Calculated properties

- Cs₂AuF [R3̄m, no. 166]: GGA-PBEsol unit cell volume (hexagonal axes, 12 atoms) 407.0 Å³
- V₆Zn₂N [P4/mmm, no. 123]: r²SCAN unit cell volume (Z = 1) 111.9 Å³
- LiRuIn₂ [Fm3̄m, no. 225]: r2SCAN+SOC unit cell volume 270.0 Å³, number of formula units Z 4
- CdCl₂ [R3̄m, no. 166]: r2SCAN+D3(BJ) unit cell volume (hexagonal axes) 223.5 Å³, number of atoms in the cell 9
- Fe₂PtPdNi₄ [Pmmm, no. 47]: PET-OMat-S (machine-learned potential) unit cell volume (Z = 1) 98.89 Å³, volume per atom 12.36 Å³
- L12 MnPt₃: r²SCAN unit cell volume (Z = 1) 59.72 Å³, volume per atom 14.93 Å³
- ordered Sn₀.₄Si₀.₁Ge₀.₅ [Cm, no. 8]: SevenNet-0 (machine-learned potential) unit cell volume (20 atoms) 563.3 Å³, volume per atom 28.17 Å³
- Mg₁₃InTe₇Se₇ [P1, no. 1]: HSEsol unit cell volume 1656 Å³, number of formula units Z 2, volume per atom 29.58 Å³
- SnNbS₂ [P3m1, no. 156]: r²SCAN unit cell volume (Z = 5) 424.8 Å³, volume per atom 21.24 Å³
- IrPtZn₄Ge₂ [P6̄m2, no. 187]: r²SCAN unit cell volume (8 atoms) 124.9 Å³
- MgCuSn2 [Cmcm]: PET-OMat-S (machine-learned potential) unit cell volume (Z = 4) 349.6 Å³
- B2 RhAl: r²SCAN unit cell volume 26.40 Å³, number of atoms in the cell 2